BaSrMgAsP [No. 36], p-type carriers by HSE06 + spin-orbit coupling → largest ratio of power factor to scattering time at 300 K 6.8 ×10¹⁰ W/(m K² s), largest ratio of power factor to scattering time at 600 K 18 ×10¹⁰ W/(m K² s), largest ratio of power factor to scattering time at 900 K 29 ×10¹⁰ W/(m K² s)
PbZr3O4F6 [No. 225], p-type carriers by r2SCAN + spin-orbit coupling → largest ratio of power factor to scattering time at 300 K 4.0 ×10¹⁰ W/(m K² s), largest ratio of power factor to scattering time at 600 K 10 ×10¹⁰ W/(m K² s), largest ratio of power factor to scattering time at 900 K 19 ×10¹⁰ W/(m K² s)
CdSnF6 [R-3], holes by r2SCAN + spin-orbit coupling → largest ratio of power factor to scattering time at 300 K 35 ×10¹⁰ W/(m K² s), largest ratio of power factor to scattering time at 600 K 36 ×10¹⁰ W/(m K² s), largest ratio of power factor to scattering time at 900 K 32 ×10¹⁰ W/(m K² s)
Cu3AsSe3S [No. 8], conduction electrons by r2SCAN + spin-orbit coupling (remark: The undoped crystal's own electrons and holes change the coefficient by 10 μV/K or more up to 10²¹ per cm³ at 300 K, up to 10²¹ at 600 K and up to 10²¹ at 900 K, and the second set's often at heavier doping and lower temperature too. Those values, of which some even have their sign reversed, hang on the overlap, and on giving electrons and holes the same relaxation time. r2SCAN can close a real gap. HSE06 gives these bands no gap) → largest ratio of power factor to scattering time at 300 K 0.063 ×10¹⁰ W/(m K² s), largest ratio of power factor to scattering time at 600 K 0.055 ×10¹⁰ W/(m K² s)
BaZrV2O8 [No. 164], conduction electrons by r2SCAN + spin-orbit coupling → largest ratio of power factor to scattering time at 300 K 9.9 ×10¹⁰ W/(m K² s), largest ratio of power factor to scattering time at 600 K 24 ×10¹⁰ W/(m K² s), largest ratio of power factor to scattering time at 900 K 33 ×10¹⁰ W/(m K² s)
Hf3ZrO8 [I-42m], holes by r2SCAN + spin-orbit coupling → largest ratio of power factor to scattering time at 300 K 53 ×10¹⁰ W/(m K² s), largest ratio of power factor to scattering time at 600 K 86 ×10¹⁰ W/(m K² s), largest ratio of power factor to scattering time at 900 K 100 ×10¹⁰ W/(m K² s)
InAlSnF6 [No. 8], conduction electrons by HSE06 + spin-orbit coupling → maximum power factor divided by relaxation time at 300 K with a Seebeck coefficient magnitude of at least 100 μV/K 6.4 ×10¹⁰ W/(m K² s)
SrHfV2O8 [No. 12], conduction electrons by r2SCAN + spin-orbit coupling → largest ratio of power factor to scattering time at 300 K 6.0 ×10¹⁰ W/(m K² s), largest ratio of power factor to scattering time at 600 K 13 ×10¹⁰ W/(m K² s), largest ratio of power factor to scattering time at 900 K 17 ×10¹⁰ W/(m K² s)
Ba3Sb2O [No. 55], conduction electrons by HSE06 + spin-orbit coupling → largest ratio of power factor to scattering time at 300 K 12 ×10¹⁰ W/(m K² s), largest ratio of power factor to scattering time at 600 K 24 ×10¹⁰ W/(m K² s), largest ratio of power factor to scattering time at 900 K 32 ×10¹⁰ W/(m K² s)
Bi2ZnO4 [No. 12], conduction electrons by HSE06 + spin-orbit coupling → largest ratio of power factor to scattering time at 300 K 7.0 ×10¹⁰ W/(m K² s), largest ratio of power factor to scattering time at 600 K 16 ×10¹⁰ W/(m K² s), largest ratio of power factor to scattering time at 900 K 26 ×10¹⁰ W/(m K² s)
Ruddlesden-Popper Sr2TiO4, conduction electrons by r2SCAN + spin-orbit coupling → largest ratio of power factor to scattering time at 300 K 9.3 ×10¹⁰ W/(m K² s), largest ratio of power factor to scattering time at 600 K 18 ×10¹⁰ W/(m K² s), largest ratio of power factor to scattering time at 900 K 26 ×10¹⁰ W/(m K² s)
Mg2Al2Se5 [No. 164], conduction electrons by r2SCAN + spin-orbit coupling → largest ratio of power factor to scattering time at 300 K 20 ×10¹⁰ W/(m K² s), largest ratio of power factor to scattering time at 600 K 56 ×10¹⁰ W/(m K² s), largest ratio of power factor to scattering time at 900 K 94 ×10¹⁰ W/(m K² s)
orthorhombic-I ZrO2 [No. 61], conduction electrons by r2SCAN + spin-orbit coupling → maximum power factor divided by relaxation time at 300 K with a Seebeck coefficient magnitude of at least 100 μV/K 8.1 ×10¹⁰ W/(m K² s)
RbLaW2O8 [No. 12], p-type carriers by HSE06 + spin-orbit coupling (remark: The holes are so heavy that they may hop rather than move in bands, which the calculation assumes) → largest ratio of power factor to scattering time at 300 K 6.6 ×10¹⁰ W/(m K² s), largest ratio of power factor to scattering time at 600 K 6.3 ×10¹⁰ W/(m K² s), largest ratio of power factor to scattering time at 900 K 6.6 ×10¹⁰ W/(m K² s)
BaLaAuS3 [No. 63], p-type carriers by HSE06 + spin-orbit coupling → largest ratio of power factor to scattering time at 300 K 6.7 ×10¹⁰ W/(m K² s), largest ratio of power factor to scattering time at 600 K 19 ×10¹⁰ W/(m K² s), largest ratio of power factor to scattering time at 900 K 30 ×10¹⁰ W/(m K² s)